DFT results

Sc3Ge7 in Cmmm, (110) surface, ending in half a plane of Ge over Ge and Sc by r2SCAN meta-GGA -> surface energy 0.92 J m⁻²